First-principles data

Compound, Space group, Functional, Formation energy [eV per atom]
AgCu2I4, P-42m, r²SCAN, -0.38